{"compound": "Zn3S2Te", "space_group": "I-4m2", "system": "+2.4% isotropic strain within the (001) plane", "method": "HSE06", "computed direct band gap [eV]": 2.191, "E_strain [meV atom⁻¹]": 6.016, "average in-plane stress (tensile positive) [GPa]": 1.825}
{"compound": "YZnIn2", "space_group": "P4/mmm", "method": "r²SCAN", "a [Å]": 4.465, "c lattice constant [Å]": 4.487}
{"compound": "TlMn(PO4)2", "space_group": "R-3", "method": "r²SCAN", "average manganese spin moment with its induced spin polarisation included [μB]": 2.64}
{"compound": "Ca2BeMnO5", "space_group": "Cmc21", "method": "r2SCAN+U", "formation energy from the elements [eV/atom]": -2.78}
{"compound": "SrCaN", "space_group": "R3m", "method": "GGA-PBEsol", "electrical resistivity at 300 K [μΩ-cm]": 10.7}
{"compound": "Pd2InSb", "space_group": "P21/c", "method": "r²SCAN", "indium electric field gradient (V_zz) [×10²¹ V/m²]": 7.76, "EFG asymmetry parameter η at the In site": 0.53, "unsigned quadrupole coupling constant (QCC) of In [MHz]": 145, "highest zero-field quadrupole resonance frequency of the In nuclei [MHz]": 23.6, "antimony electric field gradient (V_zz) [×10²¹ V/m²]": -9.36, "EFG asymmetry parameter η at the Sb site": 0.36}
{"compound": "BaPd2Sb2", "space_group": "P4/nmm", "method": "r²SCAN", "reflectivity for light of wavelength 450 nm [%]": 27, "reflectivity for light of wavelength 550 nm [%]": 41, "reflectivity for light of wavelength 633 nm [%]": 57, "reflectivity for light of wavelength 650 nm [%]": 57}
{"compound": "Fe3(PO4)2(OH)3", "space_group": "Pbcn", "method": "r2SCAN+U", "phosphorus electric field gradient (V_zz) [×10²¹ V/m²]": 1.66, "EFG asymmetry parameter η at the P site": 0.85}
{"compound": "LaPdAg2In4", "space_group": "R-3m", "method": "r²SCAN", "remark": "metallic, and in good metals electrons carry most of the heat", "Pugh's ratio B/G": 3.38, "compressional wave velocity [km/s]": 3.46, "transverse wave speed c_T [km/s]": 1.60, "average elastic wave velocity v_m [km/s]": 1.80, "Debye characteristic temperature [K]": 190, "κ_min [W/m·K]": 0.46}
{"compound": "VFe2Al", "space_group": "Fm-3m", "system": "+1% biaxial strain in the (001) plane", "method": "PET-OMat-S (machine-learned potential)", "E_strain [meV atom⁻¹]": 3.097, "average in-plane stress (tensile positive) [GPa]": 4.255}
{"compound": "La2Y3Si4", "space_group": "P21/c", "method": "r²SCAN", "volume per atom [Å³ per atom]": 25.0}
{"compound": "RhGaGe", "space_group": "Ima2", "method": "r²SCAN", "germanium electric field gradient (V_zz) [×10²¹ V/m²]": -5.30, "EFG asymmetry parameter η at the Ge site": 0.87, "unsigned quadrupole coupling constant (QCC) of Ge [MHz]": 25.1, "highest zero-field quadrupole resonance frequency of the Ge nuclei [MHz]": 3.92}
{"compound": "α-BaSn(PO4)2", "system": "substitutional Al impurity at the Sn site, under the most favorable growth conditions for the defect", "method": "r2SCAN with HSE06 band edges", "remark": "further charges may be stable", "formation energy (charge -1, Fermi level at VBM) [eV]": 2.74}
{"compound": "Ir3PtGa4", "space_group": "P4/mmm", "method": "r²SCAN", "compression modulus [GPa]": 227}
{"compound": "CaZnIn", "space_group": "I4/mmm", "method": "r2SCAN+SOC", "volume per atom [Å³ per atom]": 24.9}
{"compound": "L10 AuCu", "system": "substitutional Sb impurity at the Au site, 1/16 substitution", "method": "r²SCAN", "substitutional energy [eV]": 0.62}
{"compound": "BaMg5Au3", "space_group": "Cmcm", "method": "r²SCAN", "unscreened Drude plasma energy [eV]": 4.41, "smallest principal value of unscreened ħω_p [eV]": 3.29, "position of the lowest plasmon resonance [eV]": 8.42, "LSPR quality factor −ε′/ε″ (λ = 633 nm)": 1.1, "solar absorptivity of the opaque material [%]": 27, "fraction of daylight transmitted by a 10-nm-thick film [%]": 34}
{"compound": "ZrMoS2Te2", "space_group": "P3m1", "method": "HSE06", "remark": "doubtful: it includes the strain energy of another functional's geometry", "formation energy from the elements [eV/atom]": -0.82}
{"compound": "Al2GeSe", "space_group": "I-42d", "system": "substitutional vanadium impurity at the Al site", "method": "HSE06", "(0/1-) defect level above the top of the valence band [eV]": 1.39, "(0/1-) defect level below the bottom of the conduction band [eV]": 0.42}
{"compound": "marcasite-type RuSb2", "space_group": "Pnnm", "method": "r2SCAN+SOC", "remark": "The undoped crystal's own electrons and holes change the coefficient by 10 μV/K or more up to 10¹⁸ per cm³ at 300 K, up to 10²⁰ at 600 K and up to 10²⁰ at 900 K, and the second set's often at heavier doping and lower temperature too. Those values hang on the gap, and on giving electrons and holes the same relaxation time. HSE06 gives these bands a gap of 0.52 eV", "Seebeck coefficient S (undoped, DOS scattering, 300 K) [uV/K]": 223, "Seebeck coefficient S (undoped, DOS scattering, 600 K) [uV/K]": 88, "Seebeck coefficient S (undoped, DOS scattering, 900 K) [uV/K]": 26}
{"compound": "Cu2SnS2Te", "space_group": "Imm2", "system": "under an applied pressure of 12 GPa", "method": "BEEF-vdW", "computed direct band gap [eV]": 0.244}
{"compound": "NH4In4I5", "space_group": "P-4", "method": "r2SCAN+rVV10", "net magnetic moment μ [μB/atom]": 0.00}
{"compound": "CuNiMn4Se8", "space_group": "F-43m", "method": "r2SCAN+SOC", "Cu orbital moment for magnetization along the a axis [μB]": 0.010, "Ni orbital moment for magnetization along the a axis [μB]": 0.087, "Mn orbital moment for magnetization along the a axis [μB]": 0.017}
{"compound": "Ti2Cr", "space_group": "Cmcm", "system": "under an applied pressure of 4 GPa", "method": "HSE06", "volume per atom [Å³ per atom]": 14.7}
{"compound": "ScHfZr2As4", "space_group": "P2/m", "method": "r²SCAN", "formation energy from the elements [eV/atom]": -1.32}
{"compound": "CuGeSiP3(1 1 -1) slab", "space_group": "Cm", "method": "r2SCAN+rVV10", "specific surface energy [J/m^2]": 1.00}
{"compound": "SrCaO2", "space_group": "R-3m", "system": "-4.5% biaxial strain parallel to (11-20), zero out-of-plane strain", "method": "mTASK", "computed band gap E_g [eV]": 5.27}
{"compound": "Cs5CuO2Se", "space_group": "P4/mmm", "method": "r2SCAN+rVV10", "Pugh's ratio B/G": 2.80, "compressional wave velocity [km/s]": 2.80, "transverse wave speed c_T [km/s]": 1.38, "average elastic wave velocity v_m [km/s]": 1.55, "Debye characteristic temperature [K]": 140, "κ_min [W/m·K]": 0.29}
{"compound": "KTlTcBr6", "space_group": "P-31c", "method": "r2SCAN+rVV10 shifted to the HSE06 gap", "computed blueshift of the absorption onset from the bandgap [eV]": 0.20, "photon energy hν at the 10 per micron onset of direct absorption [eV]": 2.52, "absorption coefficient at 589 nm from direct transitions [per μm]": 0.00, "ideal PCE at 0.5 μm absorber thickness (direct transitions only) [%]": 13.5}
{"compound": "Ti2NiAu", "space_group": "P4mm", "system": "-1.2% isotropic strain within the (100) plane", "method": "SCAN+rVV10", "density of states within about 0.2 eV of the Fermi energy [states/eV per atom]": 0.762, "⟨v_F⟩ [10⁵ m/s]": 2.872}
{"compound": "ZnSnP2", "space_group": "P-4m2", "method": "r²SCAN", "phonon free energy at 50 K [meV atom⁻¹]": 40, "phonon free energy at 100 K [meV atom⁻¹]": 37, "phonon free energy at 200 K [meV atom⁻¹]": 21, "phonon free energy at 298 K [meV atom⁻¹]": -4, "phonon free energy at 600 K [meV atom⁻¹]": -124, "phonon free energy at 1000 K [meV atom⁻¹]": -341}
{"compound": "ZrMo2O8", "space_group": "C2/m", "system": "C on O's site, site 8j at 0.11 0.24 0.82, in the growth that favours it most", "method": "r2SCAN+rVV10 with HSE06 band edges", "formation energy (charge +4, Fermi level at VBM) [eV]": -5.41, "formation energy (charge +3, Fermi level at VBM) [eV]": -1.97, "formation energy (charge +1, Fermi level at VBM) [eV]": 2.90, "formation energy (charge 0, Fermi level at VBM) [eV]": 5.77}